First-principles data

1. MoNF3 in P-1, triclinic: r2SCAN+rVV10 shifted to the HSE06 gap photon energy at which the direct absorption coefficient reaches 1 μm⁻¹ 4.18 eV, computed blueshift of the absorption onset from the bandgap 0.42 eV, photon energy at which the direct absorption coefficient reaches 10 μm⁻¹ 4.22 eV, absorption coefficient at 589 nm from direct transitions 0.00 per μm, photovoltaic efficiency limit of a 0.5 μm film from direct optical transitions 0.1 %
2. schafarzikite-type MgSb2O4: r2SCAN meta-GGA (remark: without LO-TO splitting) top zone-centre optical mode 751 cm-1
3. ZnSnSb2(100) grown on Lu2SiO5(10-1): r2SCAN+rVV10 separation work 0.399 J/m2, minimum interfacial distance 2.03 angstrom, interface dipole 0.202 eV
4. K2Hg(SeO3)2 in R-3m: r2SCAN meta-GGA average Bader volume of K 19.1 Å^3, average Bader volume of Hg 18.3 Å^3, average Bader volume of Se 15.8 Å^3, average Bader volume of O 15.6 Å^3
5. BaYMn2O6 in P4/mmm, tetragonal: DFT (PBEsol) N(E) within ~0.2 eV of E_F 0.150 states/eV per atom, spin polarisation near the Fermi level 51.69 %, maximum spin magnetic moment on a single atom 3.108 μB, modulus of rigidity (Hill average) 101.9 GPa, polycrystalline Young's modulus (Hill) 257.2 GPa, second-order elastic constant C11 305.9 GPa
6. La4ScMg3 in P4/mmm, tetragonal: r2SCAN meta-GGA number of electrons in occupied 5d states per La atom 2.7, occupied La 5d band center relative to the Fermi level -1.10 eV, number of electrons in occupied 4f states per La atom 0.1, occupied La 4f band center relative to the Fermi level -0.62 eV, number of electrons in occupied 3d states per Sc atom 1.5, occupied Sc 3d band center relative to the Fermi level -0.85 eV
7. Y4ZrAs5 in I4/m: r2SCAN meta-GGA ε_1 at 633 nm 10, imaginary part of the relative permittivity at 633 nm 10
8. BaCaAu2Ga2 in P-3m1: r2SCAN meta-GGA DOS at E_F with SOC 0.77 per eV per atom
9. perovskite CaPdH3 in Pm-3m, cubic: r2SCAN meta-GGA colour parameter L* 62, CIELAB a* 25, b* 13, CIELAB chroma C* 28
10. BaCr(PO4)2 in P-3, trigonal: r2SCAN+U pressure coefficient of the band gap dE_g/dP 20.3 meV/GPa, computed V(dE_g/dV) -1.21 eV, computed dE_g^dir/d ln V -0.96 eV, logarithmic volume derivative of the magnetic moment 0.24, bulk modulus −V(∂P/∂V) 59.8 GPa
11. P4/nmm PbClF(001) on R-3m KSmS2(0001): r2SCAN+rVV10 with HSE06 band edges (remark: 4f levels left out) valence-band offset (PbClF minus KSmS2) -4.20 eV, conduction-band offset (PbClF minus KSmS2) -3.01 eV
12. CaMn3V4O12 in C2/m, monoclinic: r2SCAN+U minimum vanadium–oxygen bond distance d_min 1.89 angstrom, minimum manganese–oxygen bond distance d_min 1.94 angstrom, minimum calcium–oxygen bond distance d_min 2.60 angstrom
13. Ce3Cr2N6 in I4/mmm, tetragonal: HSE06 hybrid DFT computed minimum direct band gap 0.33 eV
14. CsPbBr3 in R-3c, +3% biaxial strain in the (0001) plane, other dimensions held: ωB97X computed minimum vertical band gap 6.761 eV, E_strain 11.45 meV atom⁻¹, mean in-plane stress σ_∥ (positive = tensile) 1.444 GPa
15. La2Rh2Ag in Immm, orthorhombic: r2SCAN meta-GGA bare Drude plasma energy 3.69 eV, minimum unscreened ħω_p over polarizations 3.32 eV, energy of the lowest plasmon mode 10.57 eV, solar absorptance α_s (opaque) 47 %, visible light transmittance of a 10 nm film 26 %, width of the energy range where the principal components of Re ε differ in sign 0.00 eV
16. C7H5Cl2FN2O3 in P-1, triclinic: r2SCAN+rVV10 distance to the convex hull 223 meV atom⁻¹, cohesive energy 4.86 eV atom⁻¹, density ρ 1.95 g/cm³
17. RbTl2MoBr6 in P21/c: r2SCAN+U+rVV10 minimum molybdenum–bromine bond distance d_min 2.62 angstrom, minimum thallium–bromine bond distance d_min 3.21 angstrom, minimum rubidium–bromine bond distance d_min 3.31 angstrom
18. Er2Pd2In in P4/mbm, tetragonal: r2SCAN meta-GGA imaginary part of the dielectric constant due to interband transitions at 0.5 eV 81, imaginary part of the dielectric constant due to interband transitions at 0.75 eV 64, imaginary part of the dielectric constant due to interband transitions at 1 eV 39, imaginary part of the dielectric constant due to interband transitions at 1.25 eV 24, imaginary part of the dielectric constant due to interband transitions at 1.5 eV 19, imaginary part of the dielectric constant due to interband transitions at 2 eV 13
19. Cu2GeS3 in Imm2, orthorhombic, P at the S position (next to 3 Cu and 1 Ge), 1 in 15: r2SCAN meta-GGA N(E) within ~0.4 eV of E_F 0.196 states/eV per atom
20. α-quartz GeO2: r2SCAN meta-GGA (remark: signs depend on the cell's orientation) electrooptic constant r11 -0.98 pm/V, electrooptic constant r41 0.08 pm/V
21. Li2AlO(BO3) in P21/c, monoclinic: r2SCAN meta-GGA Pugh's ratio B/G 1.94, longitudinal sound velocity 7.32 km s⁻¹, transverse speed of sound 4.05 km s⁻¹, average speed of sound 4.51 km s⁻¹, Θ_D 621 K, glass limit of κ_lat 1.8 W/mK
22. Sr2LaCu9 in R-3m, rhombohedral: r2SCAN meta-GGA minimum Cu–Cu interatomic distance 2.48 angstrom, minimum lanthanum–copper bond distance d_min 3.06 angstrom, minimum strontium–copper bond distance d_min 3.12 angstrom
23. NbCuGe2 in P4/nmm, tetragonal: r2SCAN meta-GGA imaginary part of the dielectric constant due to interband transitions at 0.5 eV 30, imaginary part of the dielectric constant due to interband transitions at 0.75 eV 31, imaginary part of the dielectric constant due to interband transitions at 1 eV 29, imaginary part of the dielectric constant due to interband transitions at 1.25 eV 19, imaginary part of the dielectric constant due to interband transitions at 1.5 eV 23, imaginary part of the dielectric constant due to interband transitions at 2 eV 30
24. Hf4CO in P2/m, monoclinic: HSE06 hybrid DFT computed energy gap 0.00 eV